First-principles data

HSE06 gives TlPbO2Cl in C2/m a unit cell volume of 418.8 Å³ and a number of formula units Z of 4.
r2SCAN predicts that ZrCrZn11 in C2/m has a unit cell volume (Z = 2) of 385.1 Å³ and a volume per atom of 14.81 Å³.
PBE predicts that CdIn in P6̄m2, no. 187 has a cell volume V (Z = 1) of 51.40 Å³ and a volume per atom of 25.70 Å³.
SCAN+rVV10 gives Al₂AsGa₂P₃ in P3m1, no. 156 a volume of the unit cell of 166.4 Å³, a number of formula units Z of 1 and a volume per atom of 20.80 Å³.
LDA predicts that C₃Si₂Sn in Imm2, no. 44 has a unit cell volume of 164.1 Å³ and a number of atoms in the cell of 12.
PBEsol predicts that MgS (magnesium sulfide) in P6₃mc, no. 186 has a unit-cell volume of 360.5 Å³ and a number of atoms in the cell of 16.
r2SCAN+rVV10 predicts that LaBN2 in P21 has a conventional cell volume of 103.9 Å³ and a number of atoms in the cell of 8.
PBE gives Cu2RhPt in P4mm a conventional cell volume of 53.94 Å³ and a number of atoms in the cell of 4.
SevenNet-l3i5 (machine-learned potential) predicts that Ta₃Ti in Fm3̄m, no. 225 has a cell volume of 286.8 Å³, a number of formula units Z of 4 and a volume per atom of 17.92 Å³.
PBE gives B₂VY₂ in P4₂/mnm, no. 136 a unit cell volume of 359.8 Å³ and a number of atoms in the cell of 20.
r2SCAN predicts that Co₂Fe in P4/mmm, no. 123 has a volume of the conventional unit cell (Z = 2) of 67.56 Å³.
r2SCAN gives Ti3Ta2Sb in P-3m1 a cell volume (Z = 1) of 106.9 Å³.
r2SCAN gives BiN₂STi₄ in P6̄m2, no. 187 a unit-cell volume of 109.9 Å³, a number of formula units Z of 1 and a volume per atom of 13.74 Å³.
r2SCAN predicts that Fe2CoGe in Cmcm has a unit cell volume (Z = 4) of 194.7 Å³.
r2SCAN+rVV10 gives BCo₂PSe₆ in R3, no. 146 a volume of the conventional unit cell (hexagonal axes, Z = 3) of 566.1 Å³.
PBEsol gives LaPbPd in P6̄m2, no. 187 a conventional cell volume (3 atoms) of 74.79 Å³.
r2SCAN+rVV10 predicts that BaNiCu2 in R-3m has a unit cell volume (hexagonal axes, 12 atoms) of 242.5 Å³.
PBEsol gives NaInHfF6 in P312 a conventional cell volume of 165.6 Å³, a number of formula units Z of 1 and a volume per atom of 18.40 Å³.
r2SCAN predicts that CaMgIn in Pnma has a unit cell volume of 329.9 Å³ and a number of formula units Z of 4.
r2SCAN gives Fe₄Ni₄Pt₅ in I4/m, no. 87 a conventional cell volume (26 atoms) of 341.8 Å³.
r2SCAN+rVV10 gives O₁₅P₅Sb in P2₁/m, no. 11 a unit cell volume (Z = 2) of 541.0 Å³.
PET-OMat-S (machine-learned potential) predicts that Ge₂N₄Si in Pm, no. 6 has a volume of the unit cell of 167.8 Å³, a number of atoms in the cell of 14 and a volume per atom of 11.98 Å³.
r2SCAN+rVV10 predicts that TlCaBr₃ (thallium calcium bromide) in Pnma, no. 62 has a volume of the unit cell of 651.8 Å³ and a number of atoms in the cell of 20.
r2SCAN gives GaMnPt₂ in P4/mmm, no. 123 a unit-cell volume of 58.76 Å³ and a number of formula units Z of 1.
r2SCAN+rVV10 gives Br₇K₃Pu in Cm, no. 8 a unit-cell volume of 774.6 Å³ and a number of atoms in the cell of 22.
r2SCAN gives Au₂CdSc in Fm3̄m, no. 225 a cell volume of 302.2 Å³ and a number of atoms in the cell of 16.
PBEsol predicts that Ca₃Sr in Pm3̄m, no. 221 has a volume of the conventional unit cell of 173.1 Å³ and a number of formula units Z of 1.
r2SCAN+rVV10 gives PbFCl-type barium fluorobromide a unit cell volume (Z = 2) of 149.6 Å³ and a volume per atom of 24.93 Å³.
MACE-MPA-0 (machine-learned potential) gives AuPt₂Zn₃ in P4/mmm, no. 123 a unit cell volume of 90.39 Å³, a number of atoms in the cell of 6 and a volume per atom of 15.06 Å³.
HISS predicts that Cu₆InRh₃Sn₂ in C2/m, no. 12 has a volume of the unit cell (Z = 2) of 342.6 Å³.
r2SCAN gives rocksalt mercury telluride in Fm3̄m, no. 225 a cell volume V of 225.9 Å³, a number of atoms in the cell of 8 and a volume per atom of 28.24 Å³.
r2SCAN predicts that Fe5As in Cmmm (remark: doubtful: it relaxed to a cell whose proportions differ from the given one's by over 8%) has a cell volume (Z = 2) of 147.5 Å³.